Calculated properties

r2SCAN run on tetragonal Al₃Pd₁₂Nb [P4/mmm] finished: unscreened plasma energy of the conduction electrons = 3.36 eV, smallest principal Drude plasma energy ħω_p = 2.41 eV, −ε′/ε″ (633 nm) = 0.09, total solar absorptance of an opaque surface = 38 %, luminous transmittance of a 10 nm thick film = 14 %, energy width ΔE of the hyperbolic window = 0.00 eV
r2SCAN+rVV10 run on Ba2Au3InBi4 [P-4m2] finished: unscreened plasma energy of the conduction electrons = 4.19 eV, smallest principal Drude plasma energy ħω_p = 1.16 eV, ħω of the lowest plasmon = 10.65 eV, total solar absorptance of an opaque surface = 44 %, luminous transmittance of a 10 nm thick film = 27 %, energy width ΔE of the hyperbolic window = 0.43 eV
r2SCAN run on monoclinic Sn₂Au₂Y [P2₁/m] finished: unscreened plasma energy of the conduction electrons = 3.72 eV, smallest principal Drude plasma energy ħω_p = 2.42 eV, ħω of the lowest plasmon = 12.62 eV, −ε′/ε″ (633 nm) = 0.18, total solar absorptance of an opaque surface = 37 %, luminous transmittance of a 10 nm thick film = 20 %
r2SCAN run on TiNb2Ge2 [P4/mbm] finished: unscreened plasma energy of the conduction electrons = 2.29 eV, smallest principal Drude plasma energy ħω_p = 2.15 eV, ħω of the lowest plasmon = 19.30 eV, −ε′/ε″ (633 nm) = 0.02, total solar absorptance of an opaque surface = 44 %, luminous transmittance of a 10 nm thick film = 26 %
r2SCAN run on tetragonal Sn₄ZnRh₃La₂ [P4̄m2] finished: unscreened plasma energy of the conduction electrons = 4.00 eV, smallest principal Drude plasma energy ħω_p = 2.64 eV, ħω of the lowest plasmon = 13.61 eV, −ε′/ε″ (633 nm) = 0.27, total solar absorptance of an opaque surface = 43 %, luminous transmittance of a 10 nm thick film = 36 %
r2SCAN run on cubic Zn₄AgMg [F4̄3m] finished: unscreened plasma energy of the conduction electrons = 6.28 eV, ħω of the lowest plasmon = 11.44 eV, −ε′/ε″ (633 nm) = 0.22, total solar absorptance of an opaque surface = 29 %, luminous transmittance of a 10 nm thick film = 9 %, ⟨ε_2^inter⟩ (800–2500 nm) = 34
r2SCAN run on Ca2Pd2P [C2/c] finished: unscreened plasma energy of the conduction electrons = 1.75 eV, smallest principal Drude plasma energy ħω_p = 1.26 eV, ħω of the lowest plasmon = 11.55 eV, total solar absorptance of an opaque surface = 52 %, luminous transmittance of a 10 nm thick film = 33 %, energy width ΔE of the hyperbolic window = 0.00 eV
r2SCAN run on TaNb3Zn8 [P3m1] finished: unscreened plasma energy of the conduction electrons = 2.43 eV, smallest principal Drude plasma energy ħω_p = 2.29 eV, ħω of the lowest plasmon = 16.87 eV, −ε′/ε″ (633 nm) = 0.20, total solar absorptance of an opaque surface = 41 %, luminous transmittance of a 10 nm thick film = 25 %
r2SCAN+U+rVV10 run on orthorhombic CoCs₂Br₄Cl₂ [Immm] finished: unscreened plasma energy of the conduction electrons = 1.70 eV, ħω of the lowest plasmon = 1.48 eV, transparency bandwidth above the plasmon resonance = 1.02 eV, total solar absorptance of an opaque surface = 77 %, luminous transmittance of a 10 nm thick film = 94 %, ⟨ε_2^inter⟩ (800–2500 nm) = 4.5
r2SCAN run on orthorhombic SrGe (strontium monogermanide) [Pnma] finished: unscreened plasma energy of the conduction electrons = 2.13 eV, smallest principal Drude plasma energy ħω_p = 1.62 eV, ħω of the lowest plasmon = 12.05 eV, total solar absorptance of an opaque surface = 61 %, luminous transmittance of a 10 nm thick film = 24 %, energy width ΔE of the hyperbolic window = 0.00 eV
r2SCAN run on tetragonal AuNi₃Y₂Si₄ [P4̄m2] finished: unscreened plasma energy of the conduction electrons = 4.95 eV, smallest principal Drude plasma energy ħω_p = 3.98 eV, ħω of the lowest plasmon = 17.52 eV, total solar absorptance of an opaque surface = 45 %, luminous transmittance of a 10 nm thick film = 33 %, energy width ΔE of the hyperbolic window = 0.00 eV
r2SCAN run on tetragonal Ag₃Ca₅ [I4/mcm] finished: unscreened plasma energy of the conduction electrons = 3.31 eV, smallest principal Drude plasma energy ħω_p = 3.17 eV, ħω of the lowest plasmon = 4.17 eV, transparency bandwidth above the plasmon resonance = 0.00 eV, −ε′/ε″ (633 nm) = 1.8, total solar absorptance of an opaque surface = 25 %
r2SCAN run on cubic GaAuZr₆ [Pm3̄] finished: unscreened plasma energy of the conduction electrons = 3.22 eV, ħω of the lowest plasmon = 16.03 eV, −ε′/ε″ (633 nm) = 0.68, total solar absorptance of an opaque surface = 33 %, luminous transmittance of a 10 nm thick film = 21 %, ⟨ε_2^inter⟩ (800–2500 nm) = 60
r2SCAN run on orthorhombic InAu₆Ag [Amm2] finished: unscreened plasma energy of the conduction electrons = 7.47 eV, −ε′/ε″ (633 nm) = 1.7, total solar absorptance of an opaque surface = 20 %, luminous transmittance of a 10 nm thick film = 42 %, energy width ΔE of the hyperbolic window = 0.00 eV, ⟨ε_2^inter⟩ (800–2500 nm) = 25
r2SCAN run on ScPt3Al2 [P63/mmc] finished: unscreened plasma energy of the conduction electrons = 4.35 eV, smallest principal Drude plasma energy ħω_p = 3.31 eV, ħω of the lowest plasmon = 17.40 eV, total solar absorptance of an opaque surface = 45 %, luminous transmittance of a 10 nm thick film = 35 %, energy width ΔE of the hyperbolic window = 0.00 eV
r2SCAN run on tetragonal InNi₂Ti₂ [P4₂/mnm] finished: unscreened plasma energy of the conduction electrons = 3.03 eV, smallest principal Drude plasma energy ħω_p = 2.18 eV, ħω of the lowest plasmon = 14.73 eV, −ε′/ε″ (633 nm) = 0.14, total solar absorptance of an opaque surface = 41 %, luminous transmittance of a 10 nm thick film = 19 %
r2SCAN run on orthorhombic Sn₄Sr [Imma] finished: unscreened plasma energy of the conduction electrons = 5.58 eV, smallest principal Drude plasma energy ħω_p = 3.62 eV, ħω of the lowest plasmon = 12.68 eV, −ε′/ε″ (633 nm) = 0.84, total solar absorptance of an opaque surface = 24 %, luminous transmittance of a 10 nm thick film = 19 %
r2SCAN run on hexagonal GaCuIrMg₃Y₃ [P6̄] finished: unscreened plasma energy of the conduction electrons = 3.45 eV, smallest principal Drude plasma energy ħω_p = 2.76 eV, ħω of the lowest plasmon = 13.51 eV, −ε′/ε″ (633 nm) = 0.17, total solar absorptance of an opaque surface = 37 %, luminous transmittance of a 10 nm thick film = 23 %
r2SCAN run on Cu5ZnGe [Cmmm] finished: unscreened plasma energy of the conduction electrons = 6.58 eV, smallest principal Drude plasma energy ħω_p = 6.08 eV, ħω of the lowest plasmon = 13.50 eV, −ε′/ε″ (633 nm) = 1.4, total solar absorptance of an opaque surface = 26 %, luminous transmittance of a 10 nm thick film = 36 %
r2SCAN+rVV10 run on tetragonal Zr₃Se₂ [I4/mmm] finished: unscreened plasma energy of the conduction electrons = 3.45 eV, smallest principal Drude plasma energy ħω_p = 0.86 eV, ħω of the lowest plasmon = 18.89 eV, total solar absorptance of an opaque surface = 56 %, luminous transmittance of a 10 nm thick film = 39 %, energy width ΔE of the hyperbolic window = 0.17 eV
r2SCAN run on monoclinic RhTaSi [P2₁/m] finished: unscreened plasma energy of the conduction electrons = 1.96 eV, smallest principal Drude plasma energy ħω_p = 1.29 eV, ħω of the lowest plasmon = 22.07 eV, total solar absorptance of an opaque surface = 46 %, luminous transmittance of a 10 nm thick film = 16 %, energy width ΔE of the hyperbolic window = 0.00 eV
r2SCAN run on tetragonal In₃MgBa [I4mm] finished: unscreened plasma energy of the conduction electrons = 4.13 eV, smallest principal Drude plasma energy ħω_p = 2.71 eV, ħω of the lowest plasmon = 10.44 eV, −ε′/ε″ (633 nm) = 0.16, total solar absorptance of an opaque surface = 38 %, luminous transmittance of a 10 nm thick film = 19 %
r2SCAN run on PaN [Fm-3m] finished: unscreened plasma energy of the conduction electrons = 4.61 eV, ħω of the lowest plasmon = 13.90 eV, −ε′/ε″ (633 nm) = 0.47, total solar absorptance of an opaque surface = 48 %, luminous transmittance of a 10 nm thick film = 44 %, ⟨ε_2^inter⟩ (800–2500 nm) = 16
r2SCAN run on Ti2Zn2C [R-3m] finished: unscreened plasma energy of the conduction electrons = 3.31 eV, smallest principal Drude plasma energy ħω_p = 2.52 eV, ħω of the lowest plasmon = 13.44 eV, −ε′/ε″ (633 nm) = 0.33, total solar absorptance of an opaque surface = 36 %, luminous transmittance of a 10 nm thick film = 19 %